At the HSE06 level, interstitial H in Hg3Se2Cl2 (space group I213) shows a transition level above valence band (+1/-1) of 2.54 eV and a transition level below conduction band (+1/-1) of 0.35 eV.
At the DD-RSH-CAM level, an oxygen vacancy defect in CaFe2O4-type Al$_{2}$MgO$_{4}$ (on the 4c site with fractional coordinates (0.09, 0.25, 0.57)) (remark: further charges may be stable) shows a transition level above valence band (+2/+1) of 5.63 eV, a transition level below conduction band (+2/+1) of 3.44 eV, a transition level above valence band (+1/0) of 5.74 eV and a transition level below conduction band (+1/0) of 3.33 eV.
According to r2SCAN with HSE06 band edges, antimony incorporated on the germanium sublattice in Al$_{2}$F$_{2}$GeO$_{4}$ (space group Pnma, orthorhombic) has a transition level above valence band (+1/0) of 4.19 eV, a transition level below conduction band (+1/0) of 2.27 eV, a transition level above valence band (0/-1) of 4.56 eV and a transition level below conduction band (0/-1) of 1.90 eV.
According to HSE06, a native aluminum interstitial in kyanite (Al$_{2}$O$_{5}$Si) (space group P$\bar{1}$, triclinic) (remark: further charges may be stable) has a transition level above valence band (+3/+1) of 4.95 eV, a transition level below conduction band (+3/+1) of 2.77 eV, a transition level above valence band (+1/0) of 7.63 eV and a transition level below conduction band (+1/0) of 0.09 eV.